{"formula": "CaMgAl", "sg": "Amm2", "xc": "r²SCAN", "imaginary part of the interband dielectric function at 3 eV": 8.4, "imaginary part of the interband dielectric function at 5 eV": 3.5}
{"formula": "BaIn₂Si₂", "sg": "Cmcm", "xc": "r²SCAN", "imaginary part of the interband dielectric function at 0.5 eV": 12, "imaginary part of the interband dielectric function at 0.75 eV": 10, "imaginary part of the interband dielectric function at 1 eV": 9.3, "imaginary part of the interband dielectric function at 1.25 eV": 10, "imaginary part of the interband dielectric function at 1.5 eV": 14, "imaginary part of the interband dielectric function at 2 eV": 22}
{"formula": "Sr₂Ag₃Sn", "sg": "Pmc2₁", "xc": "r²SCAN", "imaginary part of the interband dielectric function at 3 eV": 6.7, "imaginary part of the interband dielectric function at 5 eV": 4.4}
{"formula": "La4RhPtBr2", "sg": "P2/m", "xc": "r2SCAN+rVV10", "imaginary part of the interband dielectric function at 3 eV": 7.8, "imaginary part of the interband dielectric function at 5 eV": 6.8}
{"formula": "Sr₂CuAsN", "sg": "P2₁/m", "xc": "r²SCAN", "imaginary part of the interband dielectric function at 0.5 eV": 17, "imaginary part of the interband dielectric function at 0.75 eV": 11, "imaginary part of the interband dielectric function at 1 eV": 3.6, "imaginary part of the interband dielectric function at 1.25 eV": 1.9, "imaginary part of the interband dielectric function at 1.5 eV": 2.2, "imaginary part of the interband dielectric function at 2 eV": 5.2}
{"formula": "Sr2Ir4GaSn3", "sg": "P-4m2", "xc": "r²SCAN", "imaginary part of the interband dielectric function at 0.5 eV": 60, "imaginary part of the interband dielectric function at 0.75 eV": 52, "imaginary part of the interband dielectric function at 1 eV": 38, "imaginary part of the interband dielectric function at 1.25 eV": 25, "imaginary part of the interband dielectric function at 1.5 eV": 21, "imaginary part of the interband dielectric function at 2 eV": 16}
{"formula": "SrMg₂Ag", "sg": "Cmcm", "xc": "r²SCAN", "imaginary part of the interband dielectric function at 0.5 eV": 83, "imaginary part of the interband dielectric function at 0.75 eV": 40, "imaginary part of the interband dielectric function at 1 eV": 35, "imaginary part of the interband dielectric function at 1.25 eV": 19, "imaginary part of the interband dielectric function at 1.5 eV": 11, "imaginary part of the interband dielectric function at 2 eV": 14}
{"formula": "V₅Mn₄Rh", "sg": "P4/mmm", "xc": "r²SCAN", "imaginary part of the interband dielectric function at 3 eV": 21, "imaginary part of the interband dielectric function at 5 eV": 10}